First-principles data

C₆H₂Br₂N₂O [P2₁2₁2₁]
functional: r2SCAN+rVV10
unit cell volume (Z = 4): 712.9 Å³

Mg3HgTe3Se [R3m]
functional: GGA-PBEsol
cell volume (hexagonal axes): 762.8 Å³
number of formula units Z: 3